First-principles data

- Ti3PdPt2In2Al [Amm2]: DFT-r2SCAN unscreened plasma frequency 2.51 eV, root-mean-square Fermi velocity 4.54 ×10⁵ m/s, figure of merit ρ0λ 37.2 ×10⁻¹⁶ Ω m², lowest free-carrier plasma energy 0.32 eV, max. plasma freq. 4.30 eV, product of bulk resistivity and mean free path (ρ0λ) along the optimal axis 12.8 ×10⁻¹⁶ Ω m²